According to r²SCAN+U, Cl2Cu3F6Ge in C2/m, no. 12 has a n(Cl 3p) per atom summed over filled states of 5.5, a mean energy of the filled chlorine 3p states measured from the Fermi level of -3.90 eV, a n(F 2p) per atom summed over filled states of 5.6 and a mean energy of the filled fluorine 2p states measured from the Fermi level of -5.15 eV.
According to r²SCAN, GaIr4La2P3 in P-4m2, no. 115 has a compression modulus of 181 GPa.
According to MACE-MPA-0 (machine-learned potential), CsMgP3Zn3 in Pmm2, no. 25 has a lowest optical phonon frequency at Γ (imaginary shown as negative) of 41.39 cm-1.
At the r²SCAN level, Ni2RhTe4 in P-1, no. 2 shows a Drude plasma frequency of 2.98 eV, an rms band velocity at the Fermi level of 4.07 ×10⁵ m/s, a ρ_0 × λ of 24.0 ×10⁻¹⁶ Ω m², a lowest plasma frequency ω_p of 2.49 eV, a plasma frequency along the direction where it is highest of 3.42 eV and a ρ × λ (best axis) of 19.1 ×10⁻¹⁶ Ω m².
At the mBEEF level, a 2D slab of PbSe2Zn (two layers, parallel, Se over a hollow) shows a D(E) averaged from about 0.2 eV below to about 0.2 eV above E_F of 0.397 states/eV per atom.
According to r²SCAN, O2SSeSr2Zn2 in P3m1, no. 156 has a refractive index n_⊥ for polarisation normal to c of 2.210 and an index of refraction for c-polarized light of 2.004.
According to r²SCAN, CsH2O4P in P21, no. 4 has a ratio of bulk modulus to shear modulus of 2.20, a longitudinal elastic wave velocity (v_l) of 3.36 km/s, a sound velocity v_T (shear mode) of 1.79 km/s, an average sound velocity of 2.00 km/s, a Debye temperature of 243 K and a κ_min of 0.64 W/(m·K).
According to r²SCAN + spin-orbit coupling, AgBi2CuO2Se2 in P-4m2 (remark: The undoped crystal's own electrons and holes change the coefficient by 10 μV/K or more up to 10¹⁹ per cm³ at 600 K and up to 10²⁰ at 900 K, and the second set's often at heavier doping and lower temperature too. Those values, of which some even have their sign reversed, hang on the gap, and on giving electrons and holes the same relaxation time. r2SCAN usually makes a gap too narrow. HSE06 gives these bands a gap of 0.83 eV) has an intrinsic thermopower at 300 K of -273 μV K⁻¹, an intrinsic thermopower at 600 K of -174 μV K⁻¹ and an intrinsic thermopower at 900 K of -145 μV K⁻¹.
At the r²SCAN level, Cu2SSe3SiZn in Cm, no. 8 (at 300 K) shows an ω at 50% κ_ph accumulation (100 nm grains) of 46 cm-1 and an ω at 90% κ_ph accumulation (100 nm grains) of 89 cm-1.
According to r²SCAN+D3(BJ), In4N3P in P3m1, no. 156 has a D(E) averaged from about 0.2 eV below to about 0.2 eV above E_F of 0.076 states/eV per atom.
According to r²SCAN+rVV10 shifted to the HSE06 gap, Ag5Cl8Rb in P-1, no. 2 has a 589 nm refractive index along an indicatrix axis inclined at 46° to b of 0.65, a refractive index at 589 nm at 22° to the c axis of 1.27 and a n(589 nm) at 33° from the a axis of 1.88.
At the r²SCAN level, Cu2GaO4Sc in P-3m1, no. 164 shows a compression modulus of 158 GPa.
At the r²SCAN+rVV10 with HSE06 band edges level, a P4/nmm SrHCl(001)/Cmce LaOS(111) stack, coincidence cell 2 shows a ΔE_v (SrHCl relative to LaOS) of -3.21 eV and a ΔE_c (SrHCl relative to LaOS) of -0.682 eV.
At the HSE level, the complex formed by a vacancy on the O sublattice and a N atom occupying an O lattice site in tetragonal GeO2 shows a metastable charge-state transition level (3+/2+) referenced to the VBM of 0.03 eV, a metastable charge-state transition level (3+/2+) under the CBM of 3.71 eV, a metastable charge-state transition level (+/0) referenced to the VBM of 3.49 eV, a metastable donor ionization energy (+/0) of 0.25 eV, a metastable acceptor ionization energy (0/-) of 2.80 eV and a metastable charge-state transition level (0/-) under the CBM of 0.93 eV.
At the r²SCAN level, Ca2CoGe4Ir3 in P-4m2, no. 115 shows a ΔH_f of -0.58 eV/atom.
According to r²SCAN, WCo2Ir in Cmcm has a net spin moment of 0.00 μB/atom.